Calculated properties

Task: estimate the r²SCAN result for monoclinic Sr2Ga2Sn3 [C2/m, no. 12].
Answer: wavelength (dip in reflectance) 580 nm and reflectance (dip in reflectance) 57 %

Q: What does r²SCAN give for tetragonal HfRuGa5 [P4/mmm, no. 123]?
A: The wavelength (dip in reflectance) is 420 nm and the reflectance (dip in reflectance) is 43 %.

Task: estimate the r²SCAN result for monoclinic Y4BiSeS2 [P2/m, no. 10].
Answer: wavelength (dip in reflectance) 520 nm and reflectance (dip in reflectance) 28 %

Q: What does r²SCAN give for ScPd2Al3 [P6/mmm]?
A: The wavelength (dip in reflectance) is 500 nm and the reflectance (dip in reflectance) is 35 %.